DFT results

compound, space group, case, theory, remark, result
AlCu₂BSe₄, "I4̄, tetragonal", free carriers (electrons), r2SCAN+SOC, -, Seebeck coefficient at 600 K (doping 1e+18 per cm³) -488 μV/K; Seebeck coefficient at 600 K (doping 1e+19 per cm³) -312 μV/K; Seebeck coefficient at 600 K (doping 1e+20 per cm³) -198 μV/K; Seebeck coefficient at 600 K (doping 1e+21 per cm³) -104 μV/K
Zn₂K₄Cs₂O₅, "C2/m, monoclinic", -, r2SCAN meta-GGA, -, electron effective mass 0.45 m_e
SnBi₂S₄, "R3̄m, rhombohedral", -, r2SCAN+rVV10 shifted to the HSE06 gap, -, refractive index at long wavelengths 3.89; electronic permittivity 15.1; refractive index at 589 nm 4.69; birefringence at long wavelengths 0.195; birefringence at 589 nm 0.762; onset of direct absorption at 1 per μm 1.37 eV
a-SiO₂/a-HfO₂ heterostructure with a ternary oxide interlayer of 75 cation% Nb and 25 cation% Ge, -, -, r2SCAN meta-GGA, a learned potential made the glass, threshold shift -0.160 V; added thickness 3.22 Å; energy per cation from its crystalline oxide 0.102 eV
Mg₄Cl₃FAt₄, "I4̄2m, tetragonal", -, r2SCAN+D3(BJ), -, volume 27 Å³/atom
SnZnPbMgTe₄, "P2/m, monoclinic", -, PET-MAD-S 1.6 (machine-learned potential), -, lowest optical phonon at the zone centre (negative if imaginary) -32.64 cm⁻¹
NaSr3IrO6, R-3c, -, r2SCAN meta-GGA, -, energy above hull 0.0 meV/atom; cohesive energy 5.10 eV/atom; density 6.17 g/cm³; formation energy with spin-orbit coupling -2.327 eV/atom
Sc4MgRh2Ga, R-3m, -, r2SCAN meta-GGA, -, states at the Fermi level 0.54 per eV per atom
C₆H₁₂O₄, "P2/c, monoclinic", -, r2SCAN+rVV10, -, electron mass (at 2° from a) 12 m_e; electron mass (along b) 12 m_e
Cm2O2(SO4), C2/c, -, r2SCAN meta-GGA, -, energy above hull 0.0 meV/atom; cohesive energy 5.87 eV/atom; density 8.99 g/cm³; net moment 0.00 μB per formula unit; formation energy with spin-orbit coupling -2.788 eV/atom
Sr2MgNi3Sn4, P-4m2, -, r2SCAN meta-GGA, -, volume 22 Å³/atom
tetragonal YOF, P4/nmm, holes, HSE06+SOC, -, Seebeck coefficient at 300 K (doping 1e+18 per cm³) 771 μV/K; Seebeck coefficient at 300 K (doping 1e+19 per cm³) 573 μV/K; Seebeck coefficient at 300 K (doping 1e+20 per cm³) 375 μV/K; Seebeck coefficient at 300 K (doping 1e+21 per cm³) 180 μV/K
WSc₂O₆, "P4₂/mnm, tetragonal", -, r2SCAN meta-GGA, -, lattice thermal conductivity in its best direction at 300 K by the Boltzmann equation in r2SCAN 10.43 W/(m K); rise in the lattice thermal conductivity in r2SCAN at 300 K with one isotope of each element 0.4 %
rhombohedral indium(II) selenide, -, "+2.4% equibiaxial strain in (0001), other strain components zero", r2SCAN+D3(BJ), -, "energy relative to the unstrained cell 9.291 meV/atom; mean in-plane stress, positive in tension 2.037 GPa"
Ni₄SrSb₂, "R3̄m, rhombohedral", -, r2SCAN meta-GGA, -, unscreened plasma energy of free electrons 3.60 eV; least unscreened plasma energy over polarisations 1.26 eV; lowest plasmon 14.07 eV; plasmonic quality −ε1/ε2 at 633 nm 0.28; sunlight absorbed by an opaque piece 46 %; daylight through a 10 nm film 41 %
Ba3AlN3, P63/m, -, HSE06 hybrid DFT, -, computed band gap 1.1 eV
BaCaTa2O7, Immm, holes, r2SCAN+SOC, -, Seebeck coefficient at 300 K (doping 1e+18 per cm³) 658 μV/K; Seebeck coefficient at 300 K (doping 1e+19 per cm³) 460 μV/K; Seebeck coefficient at 300 K (doping 1e+20 per cm³) 260 μV/K; Seebeck coefficient at 300 K (doping 1e+21 per cm³) 51 μV/K
Cr2FeNi9, P4/mmm, -, r2SCAN meta-GGA, -, mean Bader charge (Cr) 0.83 e; mean Bader charge (Fe) 0.53 e; mean Bader charge (Ni) -0.24 e
C₁₀H₈N₂O₈, "P2₁/c, monoclinic", -, r2SCAN+rVV10, -, energy above hull 277 meV/atom; cohesive energy 5.09 eV/atom; density 1.84 g/cm³
Fe2GeO5, Cmcm, "(001) surface, 14.2 Å film", HSE12s, -, largest spin moment on one atom 4.230 μB
Nd₅GeS₄, "I4/m, tetragonal", -, r2SCAN+rVV10, 4f moments left out, magnetic moment 0.0 μB/atom
C₂H₂₀CuLi₂N₆O₂₂P₆, "P1̄, triclinic", -, r2SCAN+rVV10, -, elastic constant (C11) 36.0 GPa; elastic constant (C12) 20.2 GPa; elastic constant (C13) 25.6 GPa; elastic constant (C22) 68.8 GPa; elastic constant (C23) 41.6 GPa; elastic constant (C33) 70.6 GPa
single-layer SnS contacted by graphite, -, -, r2SCAN+rVV10, -, unrelaxed work of separation 0.293 J/m²; spacing 3.461 Å; work function of the contact 4.528 eV; change of vacuum level on adding the sheet 0.259 eV
V4AlSe8, F-43m, "(001) surface, 10.1 Å film", DFT (PBEsol), -, work function 5.1 eV